Zr3Sn3N8 (space group R3) by PET-OMAD-S (machine-learned potential) => unit-cell volume (hexagonal axes) 644.4 Å³, number of formula units Z 3, volume per atom 15.34 Å³
BiAgP2Se6 (space group R-3, #148) by PBE+D3 => conventional cell volume (hexagonal axes, Z = 6) 1486 Å³